Computed values

crystal	space group	theory	result
lanthanum lutetium arsenide (LaLuAs)	No. 139	r2SCAN+rVV10	density 8.22 g/cm³; cohesive energy 5.07 eV/atom; states at Fermi level 0.817 per eV per atom
bismuth gallium oxide (Bi₃GaO₆)	No. 146	r2SCAN+rVV10	density 9.21 g/cm³; energy above competing phases 124 meV/atom; cohesive energy 4.17 eV/atom
ScW4B5	Cmcm	r2SCAN	density 13.06 g/cm³; cohesive energy 7.16 eV/atom; states at Fermi level 0.35 per eV per atom
rubidium iron oxide (Rb₂FeO₄)	No. 164	r2SCAN+U	density 3.61 g/cm³; energy above competing phases 91 meV/atom